tetragonal magnesium rhodium silicide MgRh₂Si₂ [I4/mmm] by r2SCAN → Bader volume averaged over Mg sites 6.4 Å3, Bader volume averaged over Rh sites 20.9 Å3, Bader volume averaged over Si sites 14.8 Å3
Sr2CoGaO5 [Cmc21] by r2SCAN+U → Bader volume averaged over Sr sites 15.5 Å3, Bader volume averaged over Co sites 8.7 Å3, Bader volume averaged over Ga sites 8.5 Å3, Bader volume averaged over O sites 13.7 Å3
BiSbSe3 [Pnma] by r2SCAN+rVV10 → Bader volume averaged over Bi sites 24.6 Å3, Bader volume averaged over Sb sites 24.8 Å3, Bader volume averaged over Se sites 33.0 Å3
Na3Mn3CrS8 [R-3m] by r2SCAN → Bader volume averaged over Na sites 9.3 Å3, Bader volume averaged over Mn sites 9.7 Å3, Bader volume averaged over Cr sites 9.6 Å3, Bader volume averaged over S sites 27.3 Å3
tetragonal strontium iridium aluminum silicide SrIrAlSi₂ [I4̄m2] by r2SCAN → Bader volume averaged over Sr sites 16.7 Å3, Bader volume averaged over Ir sites 25.3 Å3, Bader volume averaged over Al sites 6.4 Å3, Bader volume averaged over Si sites 20.8 Å3
C4H6PtS6 [P21/c] by r2SCAN+rVV10 → Bader volume averaged over Pt sites 22.9 Å3, Bader volume averaged over C sites 10.3 Å3, Bader volume averaged over H sites 6.1 Å3, Bader volume averaged over S sites 24.2 Å3
monoclinic intermetallic YFeAl₁₁ [C2/m] by r2SCAN → Bader volume averaged over Y sites 16.4 Å3, Bader volume averaged over Fe sites 23.0 Å3, Bader volume averaged over Al sites 15.8 Å3
triclinic PtC₄O₂N₂H₁₀Cl₂ [P1̄] by r2SCAN+rVV10 → Bader volume averaged over N sites 10.1 Å3, Bader volume averaged over H sites 5.3 Å3, Bader volume averaged over Pt sites 20.0 Å3, Bader volume averaged over C sites 9.3 Å3, Bader volume averaged over O sites 14.5 Å3, Bader volume averaged over Cl sites 29.0 Å3
trigonal cesium silver plutonium chloride Cs₃Ag₂PuCl₉ [P3̄m1] by r2SCAN+U → Bader volume averaged over Cs sites 39.1 Å3, Bader volume averaged over Ag sites 18.3 Å3, Bader volume averaged over Pu sites 18.8 Å3, Bader volume averaged over Cl sites 31.9 Å3
C10H13NO5 [P-1] by r2SCAN+rVV10 → Bader volume averaged over C sites 9.3 Å3, Bader volume averaged over H sites 4.6 Å3, Bader volume averaged over O sites 16.6 Å3, Bader volume averaged over N sites 12.8 Å3
rhombohedral sodium cyanate [R3m] by r2SCAN → Bader volume averaged over Na sites 8.6 Å3, Bader volume averaged over C sites 6.9 Å3, Bader volume averaged over O sites 19.3 Å3, Bader volume averaged over N sites 20.9 Å3
monoclinic cesium potassium thorium selenide Cs₃KTh₂Se₆ [C2/m] by r2SCAN+rVV10 → Bader volume averaged over Cs sites 39.5 Å3, Bader volume averaged over K sites 21.6 Å3, Bader volume averaged over Th sites 22.9 Å3, Bader volume averaged over Se sites 41.1 Å3